* Y3PdGa3Si2 (P-62m): r²SCAN Y 4d partial density of states at the Fermi level per eV per Y atom 0.51, Pd 4d partial density of states at the Fermi level per eV per Pd atom 0.30, Ga 4s partial density of states at the Fermi level per eV per Ga atom 0.092, Ga 4p partial density of states at the Fermi level per eV per Ga atom 0.21, Si 3p partial density of states at the Fermi level per eV per Si atom 0.16
* CaCo2Si2 (I4/mmm): PBEsol density 4.90 g cm⁻³, signed distance to the hull of all other phases (positive above) -23 meV/atom, density of states at the Fermi level 0.39 per eV per atom